First-principles data

Within DFT (r2SCAN), CaSbNO<sub>2</sub> in Ima2, #46 (remark: without LO-TO splitting) is found to have a highest zone-center phonon frequency of 883 cm-1.
Zn<sub>2</sub>Pb<sub>2</sub>SnS<sub>5</sub> (zinc lead tin sulfide) in R3m, #160 was studied in PET-OMat-S+D3(BJ) (machine-learned potential) (remark: without LO-TO splitting), where its highest zone-center phonon frequency equals 269 cm-1.
orthorhombic Al5Co2IrNiRu in Amm2, No. 38 was studied in MACE-MPA-0 (machine-learned potential) (remark: without LO-TO splitting), where its highest zone-center phonon frequency equals 367 cm-1.
CdI2-type germanium diiodide was studied in r2SCAN+rVV10 (remark: without LO-TO splitting), where its highest zone-center phonon frequency equals 175 cm-1.